## Pr₅Eu(010) surface in No. 65
RPBE results
DFT-RPBE adsorption energy E_ads of H: -0.65 eV

## Mg3Rh2Pd2Bi in P4/nmm, (001) surface
RPBE results
DFT-RPBE adsorption energy E_ads of H: -0.44 eV

## LiNiCuZnSb₂(001) surface in No. 129
RPBE results
remark: relaxed again to a volume 8% larger than its try's
DFT-RPBE adsorption energy E_ads of H: 0.41 eV

## SmZn₁₂(101) surface in No. 139
RPBE results
remark: relaxed again to a volume 9% larger than its try's
DFT-RPBE adsorption energy E_ads of H: 0.08 eV

## Zr₅O₂(100) surface in No. 15
RPBE results
DFT-RPBE adsorption energy E_ads of H: -0.93 eV

## Ca₅Ru₁₉P₁₂(10-10) surface in No. 189
RPBE results
DFT-RPBE adsorption energy E_ads of H: -0.748 eV